First-principles data

r2SCAN shifted to the HSE06 gap run on tetragonal Cs2AgHgF6 in I4/mmm, #139 finished: computed offset of the absorption onset above the band gap = 0.06 eV, absorption threshold for vertical transitions at α = 10 μm⁻¹ = 2.38 eV, α at 589 nm (direct transitions only) = 0.00 per μm, ideal solar cell efficiency for a 0.5 μm thick absorber with direct absorption only = 15.8 %
r2SCANh run on cubic barium titanate in Pm-3m, #221 finished: E_f = -3.42 eV per atom; vs expt.: BaTiO3 (α): formation enthalpy = -1651.8 kJ/mol (298 K)
r2SCAN run on monoclinic La4CoNi in P2_1/m, #11 finished: optical absorption per unit volume of a small spherical particle in water between 400 and 700 nm = 16 μm²/μm³, optical absorption per unit volume of a small spherical particle in water between 700 and 1350 nm = 4.5 μm²/μm³
BEEF-vdW run on HT-TiPtGe, (001) facet, thickness t = 15.0 Å (remark: doubtful: it includes the strain energy of another functional's geometry) finished: specific surface energy = 1.84 J m⁻²